First-principles data

We ran r²SCAN+rVV10 on Ge1 Pt1 S2 Se1 in C2/m and found that its atomic volume is 23 Å3/atom.

When As1 Au1 Ce1 O1 in P4/nmm is calculated with DFT-r2SCAN, the atomic volume is 18 Å3/atom.